Ni<sub>12</sub>AlSi<sub>3</sub> (P4/mmm, no. 123) | mBEEF | cell volume V: 166.0 Å³ | number of atoms in the cell: 16
InGaSTe (P-3m1, no. 164) | r²SCAN+D3(BJ) | conventional cell volume: 224.7 Å³ | number of atoms in the cell: 8